We ran r2SCAN on RbPbBiO₃ [P2₁/m, monoclinic] and found that its electron effective mass m* is 0.63 m₀.
When NaBiCr2O8 [I-4m2] is calculated with r2SCAN, the electron effective mass m* is 1.50 m₀.
We ran r2SCAN+U on KTl₂V₃F₁₂ [R3̄m, rhombohedral] and found that its electron effective mass m* is 7.70 m₀.
When K3Mn2Cl2F5 [I4/mmm] is calculated with r2SCAN+U, the electron effective mass m* is 0.51 m₀.
When Li₂AgAl₃Te₆ [P31m, trigonal] is calculated with LAK, the electron effective mass m* is 0.33 m₀.
When Nd₂Ti₃O₈Cl₂ [Pbcn, orthorhombic] is calculated with r2SCAN, the electron effective mass m* is 15.00 m₀.
We ran r2SCAN on LiCuMgS₂ [Pccm, orthorhombic] and found that its electron effective mass m* is 0.43 m₀.
We ran r2SCAN+rVV10 on KBaTaS₄ [P2₁/m, monoclinic] and found that its electron effective mass m* is 1.30 m₀.
When Cs3Sb2I9 [P63/mmc] is calculated with r2SCAN+rVV10, the electron effective mass m* is 0.36 m₀.
When BaSrLa₄O₈ [Pmc2₁, orthorhombic] is calculated with r2SCAN, the electron effective mass m* is 1.10 m₀.
We ran r2SCAN on LiIn3Sb2Te2 [P-4m2] and found that its electron effective mass m* is 0.07 m₀.
We ran r2SCAN+U on NiIrF₆ [R3̄, rhombohedral] and found that its electron effective mass m* is 18.00 m₀.
When ordered Li₃Sb₀.₇₅As₀.₂₅ [Pm3̄m, cubic] is calculated with LDA, the electron effective mass m* is 0.35 m₀.
When CsAuP2S7 [C2/c] is calculated with r2SCAN+rVV10, the electron effective mass m* is 2.90 m₀.
We ran PBEsol on Sc3In2Al2N7 [R3m] and found that its electron effective mass m* is 0.43 m₀.
We ran r2SCAN+rVV10 on EuBr2 [P4/n] and found that its electron effective mass m* is 0.83 m₀.